Computed values

Formula	Space group	Case	Method	Remark	Result
YLa	P-6m2	-	DFT-LDA	-	volume 31.3 Å^3/atom
orthorhombic C3H9F6N3O2V2	P222_1	v_H⁰ defect, lattice site 4e, (x, y, z) = (0.31, 0.12, 0.34), at the H-rich chemical potential	r²SCAN+U+rVV10	-	ΔM_tot 1 μB
Pb2HoAl3O8	Pn-3m	-	r²SCAN shifted to the HSE06 gap	-	direct optical absorption onset E_onset at 10 μm⁻¹ 5.07 eV; direct absorption coefficient at 589 nm 0.00 per μm; ideal solar cell efficiency for a 0.5 μm thick absorber with direct absorption only 0.0 %
tetragonal BaSrCu2S2F2	P4mm	-	DFT (PBEsol)	-	minimum optical phonon frequency ω_min at the Γ point (imaginary modes negative) 66.35 cm^-1; average ε_∞ 5.700; n_∞ (orientational average) 2.388; n_e − n_o -0.418
tetragonal Pr2MgNi2	P4/mbm	-	r2SCAN meta-GGA	-	bulk modulus B_0 63 GPa
ZrTiCu	P4/nmm	-	DFT (PBEsol)	-	minimum optical phonon frequency ω_min at the Γ point (imaginary modes negative) 84.07 cm^-1; basal-plane resistivity due to electron-phonon scattering at 300 K 29.96 micro-ohm cm; phonon-limited resistivity along the c axis at 300 K 44.84 micro-ohm cm; electron-phonon interaction constant lambda 0.426; electron mean free path at 300 K 4.955 nm
monoclinic Rb2Cu2ThTe4	C2/m	-	r²SCAN+rVV10	-	Bader volume averaged over Rb sites 29.2 Å^3; Bader volume averaged over Cu sites 16.5 Å^3; Bader volume averaged over Th sites 23.3 Å^3; Bader volume averaged over Te sites 43.2 Å^3
cubic NbN(100) on top of NaF(100)	-	-	r²SCAN+rVV10	-	minimum interfacial distance 2.31 Å; interface dipole barrier 2.60 eV
tetragonal BaHg3Sb	I4mm	-	r²SCAN+rVV10	-	reflectance dip wavelength 410 nm; reflectivity at the dip wavelength 48 %
cubic HfZrTc2	Fm-3m	-	r2SCAN meta-GGA	-	rigidity modulus 75 GPa; elastic modulus 200 GPa
orthorhombic CrMnIrNi	Pmmm	-	HSE06 hybrid DFT	not the ground state; doubtful	DOS within ~0.2 eV of E_F 0.537 states/eV per atom; average Fermi velocity 4.985 10⁵ m/s
orthorhombic MnCo2Ni5	Fmm2	-	r²SCAN+SOC	-	spin magnetization μ₀M 1.49 T
orthorhombic MnNiO2	Cmmm	P = 8 GPa	PBEsol+DMFT	-	calculated E_g 3.41 eV
BaPt(PO4)2	C2/m	holes	HSE06+SOC	-	Seebeck coefficient α for a doping density of 1e+18/cm³ at 900 K 773 μV/K; Seebeck coefficient α for a doping density of 1e+19/cm³ at 900 K 575 μV/K; Seebeck coefficient α for a doping density of 1e+20/cm³ at 900 K 377 μV/K; Seebeck coefficient α for a doping density of 1e+21/cm³ at 900 K 179 μV/K
monoclinic Cu2SiS3	Cc	hole-type charge carriers	r²SCAN+SOC	-	Seebeck coefficient α for a doping density of 1e+18/cm³ at 300 K 632 μV/K; Seebeck coefficient α for a doping density of 1e+19/cm³ at 300 K 435 μV/K; Seebeck coefficient α for a doping density of 1e+20/cm³ at 300 K 247 μV/K; Seebeck coefficient α for a doping density of 1e+21/cm³ at 300 K 97 μV/K
rhombohedral MgCu5	R32	C_i defect	r2SCAN meta-GGA	sensitive to the k-mesh	binding energy for single-C insertion -2.06 eV
Cu6AuZn2	C2/m	-	r2SCAN meta-GGA	-	principal component of the electric field gradient at the zinc site 0.52 ×10²¹ V/m²; size of the Zn NMR quadrupolar coupling C_Q 1.53 MHz; highest NQR transition frequency for Zn 0.458 MHz
triclinic KNa3Ta4Si8O28	P1	-	r2SCAN meta-GGA	-	crystallographic density D_x 4.15 g/cm^3; E_compound − E_competing phases 21 meV atom⁻¹; cohesive energy per atom 6.44 eV per atom
yavapaiite-type BaGe(PO4)2	C2/m	-	the study of doping limits (r²SCAN, against HSE06's band edges)	-	n-type Fermi-level pinning position below the conduction band edge 1.79 eV
kesterite copper zinc germanium sulfide	-	under biaxial strain of +2% in the (100) plane	DFT (PBEsol)	-	minimum optical phonon frequency ω_min at the Γ point (imaginary modes negative) 81.76 cm^-1
tetragonal Ca2Ir3PdAs4	P-4m2	-	r2SCAN meta-GGA	-	density of electronic states at ε_F 0.38 per eV per atom
monoclinic CuInTeS	Cc	-	r2SCAN meta-GGA	-	temperature coefficient of the band gap at 300 K -0.19 meV/K; ΔE_g(ZPR) -42 meV; band-gap renormalisation ΔE_g at T = 300 K -80 meV; ΔE_g (0 K → 300 K) -38 meV; average electronic dielectric constant 10.60
cubic ZnMnCr4Te8	F-43m	300 K	r²SCAN+rVV10	-	third-order anharmonic force in classically sampled thermal configurations as a percent of the harmonic force 18; 100 × τ_4ph⁻¹/τ_total⁻¹ for heat-carrying modes 7; coherence contribution to lattice thermal conductivity in percent 1
MnRhIr2	P4/mmm	-	r2SCAN meta-GGA	-	real part of the dielectric function at 633 nm -17; imaginary permittivity ε″ at 633 nm 34